LiPHF₅ (P-1, #2) was studied in DFT-r2SCAN, where its unit-cell volume (Z = 2) equals 174.7 Å³.

Within r2SCAN+SOC, PdCaBr₅ (C2/c, #15) is found to have a cell volume V (Z = 4) of 853.2 Å³.

TaKS₃ (R3c, #161) was studied in PET-OMAD-S+D3(BJ) (machine-learned potential) (remark: doubtful), where its volume of the conventional unit cell (hexagonal axes) equals 643.4 Å³ and its number of atoms in the cell equals 30.

WRuAl2 (Cmcm) was studied in DFT-PBEsol, where its unit-cell volume (16 atoms) equals 228.6 Å³ and its volume per atom equals 14.29 Å³.

Pt₂IrFe₂Mo₂ (I4/mmm, #139) was studied in DFT-r2SCAN, where its cell volume V equals 200.3 Å³ and its number of formula units Z equals 2.

PbFe₃ (P4mm, #99) was studied in DFT-r2SCAN (remark: not the ground state), where its volume of the unit cell equals 60.48 Å³, its number of formula units Z equals 1 and its volume per atom equals 15.12 Å³.

Within DFT-PBEsol, dolomite MgCaC₂O₆ (R-3, #148) is found to have a cell volume V (hexagonal axes, 30 atoms) of 318.8 Å³.

Fe₃Ni₂Li₃O₈ (P4₃32, #212) was studied in r2SCAN+U, where its conventional cell volume equals 579.8 Å³ and its number of atoms in the cell equals 64.

Sc2CuZnSi4 (P-4m2) was studied in PET-OMAD-S (machine-learned potential), where its conventional cell volume equals 121.7 Å³ and its number of formula units Z equals 1.

Within r2SCAN+D3(BJ)-ATM, BaTiO3 (Amm2) is found to have a unit cell volume of 128.9 Å³ and a number of atoms in the cell of 10.

ZrKTe₂ (R3m, #160) was studied in PET-OMat-S (machine-learned potential), where its unit cell volume (hexagonal axes) equals 384.3 Å³, its number of atoms in the cell equals 12 and its volume per atom equals 32.03 Å³.

Within revPBE, ZnMgSe₂ (P3m1, #156) is found to have a volume of the unit cell of 107.3 Å³, a number of atoms in the cell of 4 and a volume per atom of 26.82 Å³.

WVZr (P4/nmm, #129) was studied in DFT-HSE06, where its cell volume equals 102.7 Å³ and its number of atoms in the cell equals 6.

MnSiAs₂O₆ (P2₁/c, #14) was studied in r2SCAN+U, where its cell volume V equals 625.2 Å³, its number of formula units Z equals 4 and its volume per atom equals 15.63 Å³.

PdSn (Pnma) was studied in DFT-HSE06, where its volume of the conventional unit cell equals 154.1 Å³, its number of atoms in the cell equals 8 and its volume per atom equals 19.27 Å³.

Within r2SCAN+U, Ti₂CrO₅ (Pmma, #51) is found to have a cell volume V of 173.9 Å³ and a number of formula units Z of 2.

Pt₅Si₃ (Pbam, #55) was studied in HSE03, where its conventional cell volume equals 239.5 Å³ and its number of formula units Z equals 2.

Ta₂NaN₃ (P6₃/mmc, #194) was studied in DFT-r2SCAN, where its volume of the conventional unit cell equals 136.6 Å³ and its number of atoms in the cell equals 12.

Within DFT-PBEsol, Bi₃SnAu₃ (R-3, #148) is found to have a unit cell volume (hexagonal axes) of 1070 Å³, a number of formula units Z of 6 and a volume per atom of 25.49 Å³.

Within SevenNet-0 (machine-learned potential), rock-salt BaSe (Fm-3m, #225) is found to have a unit-cell volume of 294.6 Å³, a number of formula units Z of 4 and a volume per atom of 36.83 Å³.

Zn₆S₃Se₂Te (P-4m2, #115) was studied in BEEF-vdW, where its volume of the unit cell equals 278.0 Å³, its number of formula units Z equals 1 and its volume per atom equals 23.17 Å³.

KBCl₄ (I-42m, #121) was studied in r2SCAN+rVV10, where its unit cell volume (Z = 2) equals 313.7 Å³.

Fe (I4/mmm, #139) was studied in AM05, where its volume of the unit cell equals 20.17 Å³, its number of atoms in the cell equals 2 and its volume per atom equals 10.09 Å³.

Within DFT-r2SCAN, Pd₃LaO (P4/nmm, #129) is found to have a unit cell volume of 178.5 Å³ and a number of atoms in the cell of 10.

Within DFT-r2SCAN, SrBa₃C₈ (C2, #5) is found to have a cell volume V of 537.2 Å³ and a number of formula units Z of 2.

Cd2Ta2O7 (C2/m) was studied in MACE-MPA-0 (machine-learned potential), where its volume of the conventional unit cell equals 357.8 Å³ and its number of atoms in the cell equals 22.

Within DFT-r2SCAN, Zn₂SrCs₂SeS₃ (Cm, #8) is found to have a cell volume V (18 atoms) of 522.3 Å³.

Within DFT-PBEsol, CuGa₂ (P-3m1, #164) is found to have a cell volume V of 44.23 Å³ and a number of formula units Z of 1.

HgO (P3₂21, #154) was studied in PBE+D3(BJ), where its unit-cell volume equals 103.6 Å³ and its number of formula units Z equals 3.

rock-salt TiC was studied in DFT-r2SCAN, where its volume of the unit cell equals 81.06 Å³, its number of atoms in the cell equals 8 and its volume per atom equals 10.13 Å³.

CmAs (Fm-3m, #225) was studied in DFT-PBEsol, where its volume of the unit cell equals 197.1 Å³, its number of atoms in the cell equals 8 and its volume per atom equals 24.63 Å³.

Within DFT (LDA), Cu₃Sr₂O₅ (Immm, #71) is found to have a unit cell volume (Z = 2) of 236.0 Å³.